DFT results

Formula; Symmetry; Theory; Remark; Result
TiTaNb; P3m1; DFT-r2SCAN; -; total spin moment 0.00 μB/formula unit
Cr3Mn5O16; Cm, no. 8; r²SCAN+U; -; magnetic moment 21.00 μB/formula unit
Pd3Cu2O8; Cmmm, no. 65; r²SCAN+U; -; total magnetic moment 0.00 μB/formula unit
V2Pt3S6Se4; P3m1; HSE06+D3(BJ); another spin order may be lower; total magnetic moment 2.06 μB/formula unit
Zr5Ir3Si; P63/mcm; DFT-r2SCAN; -; net moment per formula unit 0.00 μB
LiCrGe2O6; P21/c; DFT-PBEsol; in its own antiferromagnetic order; total magnetic moment per formula unit 0.00 μB
chalcopyrite CdSiSb2; -; DFT-HSE06; -; magnetic moment per formula unit 0.00 μB
SnGe4Se5; Pnma; r²SCAN+rVV10; -; net magnetic moment 0.00 μB/formula unit
GaZnLu; P6_3mc, no. 186; DFT-r2SCAN; -; net magnetic moment 0.00 μB/formula unit
B1 BaS; -; DFT-r2SCAN; -; net moment per formula unit 0.00 μB
Cu2Pb8O9; P1, no. 1; r²SCAN+U; -; M_tot per f.u. 0.00 Bohr magnetons
BaCa2H5F; P-62m; DFT-r2SCAN; -; magnetic moment 0.00 μB per formula unit
Ti10Pb4Sr11O35; I4, no. 79; DFT-r2SCAN; -; net magnetic moment 0.00 μB/formula unit
Ir2MnPr2; C2/m, no. 12; DFT-r2SCAN; another spin order may be lower; net moment per formula unit 4.43 μB
Cd2MgSb2; P4_2/nmc, no. 137; r²SCAN+rVV10; -; net moment 0.00 μB/formula unit
CaCuGe2O6; P21/c; DFT-r2SCAN; -; magnetic moment 0.00 μB per formula unit
ZnHg3Te4; I-42m, no. 121; HSE06+D3; -; magnetic moment 0.00 μB/formula unit
MoCs2OCl5; I4mm, no. 107; DFT-HSE06; another spin order may be lower; total spin moment 1.00 μB/formula unit
Zn5Ti3; Pmmm, no. 47; MVS; another spin order may be lower; magnetic moment 2.00 μB per formula unit
Fe7Rh2Ga; P4/mmm; DFT-PBEsol; -; magnetic moment 17.67 μB per formula unit
Be2MgP2; P-3m1, no. 164; r²SCAN+rVV10; -; total magnetization 0.00 μB per formula unit
post-perovskite IrCaO3; -; B3LYP; in its own antiferromagnetic order; magnetic moment 0.00 μB/formula unit
W3TeSe2S3; Cmc2_1, no. 36; r²SCAN+rVV10; -; total magnetization 0.00 μB per formula unit
VB3; C2/m; DFT-r2SCAN; -; net moment 0.00 μB/formula unit
AlRhCo; F-43m, no. 216; SOGGA; another spin order may be lower; magnetic moment per formula unit 2.01 μB
Ba4AgAuO6; Cmcm; DFT-r2SCAN; -; total spin moment 0.00 μB per formula unit
SbS2; P-3m1, no. 164; DFT-PBEsol; -; magnetic moment 0.00 μB per formula unit
Pd6VZr; P4/mmm, no. 123; DFT-r2SCAN; -; total magnetic moment per formula unit 1.66 μB
ZnCd2Hg2Te5; I-4m2, no. 119; DFT-r2SCAN; -; magnetic moment per formula unit 0.00 μB
Zn4HgTe5; I-4, no. 82; r²SCAN+rVV10; -; net magnetic moment 0.00 μB per formula unit
NiScSi2; Cmcm, no. 63; DFT-r2SCAN; -; total magnetic moment per formula unit 0.00 μB
ZnSn(BO3)2; R-3; DFT-r2SCAN; -; magnetic moment per formula unit 0.00 μB